| Formula | Space group | Case | Theory | Remark | Result | experimental value |
|---|---|---|---|---|---|---|
| SrBON | P21/c | (011) surface, ending in SrN over SrO, from the bulk band edges | HSE06 | - | surface ionization energy 4.38 eV | - |
| In₂NP | P3m1, no. 156 | C replacing N (C_N) (site 2 of 4), 1 in 12 | PBEsol | doubtful | net spin moment of the cell 0.342 μB; largest spin moment on one atom 0.055 μB | - |
| Ag₂Zn₃Al₃ | R32, no. 155 | - | r2SCAN+SOC | - | theoretical band gap 0.00 eV | - |
| Ti₅Ga₂Al | I4/mmm, no. 139 | - | r2SCAN | - | interband ε2 (3 eV) 14; interband ε2 (5 eV) 9.5 | - |
| lithium iron nitride | Ibam, no. 72 | at 300 K | r2SCAN | - | median speed (heat carriers along the worst direction) 4.5 km/s; median lifetime (heat carriers along the worst direction) 8.0 ps | - |
| HfTiN | P4/nmm, no. 129 | - | r2SCAN | - | density 9.75 g/cm³; energy above competing phases 76 meV/atom; cohesive energy 6.62 eV/atom; states at Fermi level 0.50 per eV per atom | - |
| Ca₂Mg₅Si₈O₂₂(OH)₂ | C2/m, no. 12 | - | HSE06 | - | theoretical least direct gap 6.87 eV; theoretical band gap with spin-orbit coupling 6.87 eV | - |
| MoCl₆ | P3̄1m, no. 162 | at 2 GPa | rVV10 | - | lowest optical phonon at the zone centre (negative if imaginary) 91.89 cm⁻¹ | - |
| NaSmSe₂ | R3̄m, no. 166 | (112̄0) face, 8.4 Å film | PBEsol | - | density of states within about 0.2 eV of the Fermi level 2.162 states/eV per atom; spin polarisation near the Fermi level 99.07 %; largest spin moment on one atom 5.371 μB | - |
| ErHg₃ | P6₃/mmc, no. 194 | - | r2SCAN | metallic, and in good metals electrons carry most of the heat | electronic thermal conductivity by Wiedemann Franz at 300 K 30 W/(m K); bulk over shear modulus 4.08; longitudinal sound speed 2.62 km/s; transverse sound speed 1.13 km/s; mean sound speed 1.27 km/s; Debye temperature 133 K; minimum lattice thermal conductivity 0.34 W/(m K) | - |
| CuMg₅O₆ | C2/m, no. 12 | at 600 K | r2SCAN | - | lattice thermal conductivity within one 100 nm grain (a) 4.7 W/(m K); lattice thermal conductivity within one 100 nm grain (b) 5.2 W/(m K); lattice thermal conductivity within one 100 nm grain (c) 4.6 W/(m K) | - |
| InGeWO₆ | P4₂nm, no. 102 | at 300 K | r2SCAN+U | - | lattice thermal conductivity 15 W/(m K); isotopically pure lattice thermal conductivity 15 W/(m K); lattice thermal conductivity in 100 nm grains 8.7 W/(m K); lattice thermal diffusivity 5.4 mm²/s; isochoric heat capacity 2.76 MJ/(m³ K); heat capacity weighted anharmonic linewidth percent of frequency 1.4 | - |
| Ca2RhCuGa | Imm2 | - | r2SCAN | without LO-TO splitting | top optical phonon 231 cm⁻¹ | - |
| Pt₄CoCuAl₆ | I4/mmm, no. 139 | -0.5% biaxial strain in the (001) plane | PBEsol | - | volume 13.6 Å³ per atom | - |
| BaScF₅ | Immm, no. 71 | - | r2SCAN | - | bulk modulus 59 GPa | - |
| Sn₀.₄₈In₀.₃Ga₀.₂₂O₁.₇₄ glass | - | - | r2SCAN+rVV10 | a learned potential made the glass | harmonic heat capacity (500 K) 0.454 J/(g K); harmonic heat capacity (600 K) 0.469 J/(g K) | - |
| In3AlSb4 | Pm | - | r2SCAN | - | lowest optical phonon at the zone centre (negative if imaginary) 33.42 cm⁻¹ | - |
| SrFeSn₃ | I4mm, no. 107 | - | r2SCAN | - | energy of formation -0.19 eV per atom | - |
| CaMg₂As₂ | P3̄m1, no. 164 | - | r2SCAN with the gap of HSE06, with independent particles | - | highest principal long-wave refractive index 2.84; energy of the single oscillator that stands for its dispersion 4.4 eV | - |
| Nb₃Si₂ | P4/mbm, no. 127 | - | r2SCAN | - | electron phonon coupling lambda 0.67; three lowest branches share of lambda 26 %; superconducting temperature 5.1 K; superconducting temperature anisotropic 5.3 K; superconducting temperature by McMillan's formula 5.5 K; superconducting temperature by Allen and Dynes formula 5.6 K | - |
| PtPd2Cu9 | P4/mmm | neutral Pt vacancy, 48-atom cell, from the pure elements | r2SCAN | - | defect formation energy 1.97 eV | - |
| BaLaZr₂AsO₅ | P4/nmm, no. 129 | (111) face | r2SCAN | - | surface energy 1.20 J/m² | - |
| α-lithia | - | -1% uniaxial strain along [001] | HSE06+BSE | - | binding energy of the lowest direct exciton 0.971 eV; energy of the lowest bright exciton 6.149 eV; refractive index at 589 nm with excitons 1.827 | unstrained Li2O (cubic, Fm-3m): refractive index = 1.644 (at 589 nm, 298 K) |
| Cs₂LiScSb₂ | Ibam, no. 72 | - | r2SCAN + SOC | - | valence spin splitting 0.00 meV; valence spin splitting coefficient α 0.00 eV Å; conduction spin splitting 0.00 meV; conduction spin splitting coefficient α 0.00 eV Å | - |